{"compound": "VGaO3", "space_group": "P21/m", "method": "r²SCAN", "mean spins with what they induce (V) [μB]": 1.9}
{"compound": "TiLaSiO5", "space_group": "C2/c", "method": "r2SCAN+U", "mean spins with what they induce (Ti) [μB]": 1}